Calculations on Ir2ZrGa in Fm-3m with r2SCAN meta-GGA yield a unit cell volume (16 atoms) of 256.0 Å³.

With PET-OMAD-S (machine-learned potential), we obtain for tetragonal CuMgRbTe2 in No. 119 a unit cell volume of 289.1 Å³ and a number of atoms in the cell of 10.

Calculations on trigonal SnPbMgTe3 in No. 156 with DFT-LDA yield a unit cell volume (Z = 1) of 175.2 Å³ and a volume per atom of 29.19 Å³.

With HISS, we obtain for trigonal Pb2Ni2LaCa in No. 164 a unit cell volume (Z = 1) of 136.3 Å³.

Calculations on monoclinic MoRe2S5Te in No. 8 with HSE06+D3(BJ) yield a unit cell volume (18 atoms) of 319.5 Å³ and a volume per atom of 17.75 Å³.

With revTPSS, we obtain for L12-ordered PtFe3 a unit cell volume of 50.12 Å³, a number of atoms in the cell of 4 and a volume per atom of 12.53 Å³.

Calculations on tetragonal NiCoF4 in No. 140 with PBE+U yield a unit cell volume of 259.9 Å³ and a number of atoms in the cell of 24.

Calculations on triclinic RuTi3Sc2Li2O12 in No. 1 with SevenNet-l3i5 (machine-learned potential) yield a unit cell volume (20 atoms) of 209.8 Å³.

Calculations on ScCoSi3 in I4mm with r2SCAN meta-GGA yield a unit cell volume (Z = 2) of 144.9 Å³.

Calculations on β-O in R-3m with DFT-LDA yield a unit cell volume (hexagonal axes) of 92.77 Å³, a number of atoms in the cell of 6 and a volume per atom of 15.46 Å³.

With PET-OMat-S (machine-learned potential), we obtain for CsAgAu2Se2 in C2/m a unit cell volume (12 atoms) of 420.8 Å³ and a volume per atom of 35.07 Å³.

With r²SCAN+rVV10, we obtain for beta-In2Se3 in No. 166 a unit cell volume (hexagonal axes, 15 atoms) of 381.3 Å³.

With vdW-DF3-opt2, we obtain for orthorhombic ZnSnSrSb2 in No. 36 a unit cell volume of 580.5 Å³, a number of atoms in the cell of 20 and a volume per atom of 29.03 Å³.

Calculations on WMoSe4 in Pmmn with MACE-MPA-0+D3(BJ) (machine-learned potential) yield a unit cell volume of 247.5 Å³, a number of formula units Z of 2 and a volume per atom of 20.62 Å³.

Calculations on rock-salt PbTe in Fm-3m with PET-OMAD-S (machine-learned potential) yield a unit cell volume (Z = 4) of 267.1 Å³ and a volume per atom of 33.39 Å³.

Calculations on tetragonal Mo5TiSb2 in No. 115 with r2SCAN meta-GGA yield a unit cell volume of 131.8 Å³ and a number of formula units Z of 1.

Calculations on tetragonal CuCl in No. 141 with r2SCAN meta-GGA yield a unit cell volume of 341.9 Å³ and a number of atoms in the cell of 16.

Calculations on cubic RuTaP in No. 216 with r2SCAN meta-GGA yield a unit cell volume (Z = 4) of 197.2 Å³.

With r2SCAN meta-GGA, we obtain for rhombohedral Sc2Se3 in No. 167 a unit cell volume (hexagonal axes, 30 atoms) of 728.4 Å³ and a volume per atom of 24.28 Å³.

With AM05, we obtain for cubic GaRh7 in No. 225 a unit cell volume (32 atoms) of 429.8 Å³.

With DFT (PBEsol), we obtain for monoclinic ZnSrNCl in No. 8 a unit cell volume (Z = 2) of 139.4 Å³.

Calculations on rhombohedral MoVTaC2 in No. 160 with DFT (PBE) yield a unit cell volume (hexagonal axes, Z = 3) of 173.6 Å³.

With optB88-vdW, we obtain for orthorhombic Au2CaSiSe4 in No. 23 a unit cell volume of 422.5 Å³ and a number of atoms in the cell of 16.

Calculations on Ca2MnI6 in R-3 with rev-vdW-DF2 yield a unit cell volume (hexagonal axes, 27 atoms) of 1014 Å³.